Task: estimate the HSE06 result for ordered Cs0.6Na0.4Cl in Immm, orthorhombic.
Answer: computed minimum direct band gap 6.24 eV and computed SOC-corrected band gap 6.20 eV

Task: estimate the PBEsol result for magnesium hexafluorotitanate (MgTiF6) in Fm-3m, cubic.
Answer: Poisson's ratio (Voigt–Reuss–Hill average) 0.282, longitudinal sound speed in the polycrystalline material 7.081 km/s, transverse wave speed cT in a polycrystalline solid 3.899 km/s and Debye temperature from elastic wave velocities 533.2 K

Q: What does PBEsol give for Pb2Lu2ZnW2O12 in R-3, rhombohedral (on the lattice of Pb2La2ZnW2O12)?
A: The computed band gap Eg is 2.64 eV.

Q: What does r²SCAN give for BaSr5O6 in C2/m, monoclinic?
A: The elastic tensor component C44 is 57.0 GPa, the elastic tensor component C55 is 57.5 GPa, the elastic tensor component C66 is 53.3 GPa, the elastic tensor component C15 is -5.0 GPa, the elastic tensor component C25 is 4.6 GPa and the elastic tensor component C35 is -0.4 GPa.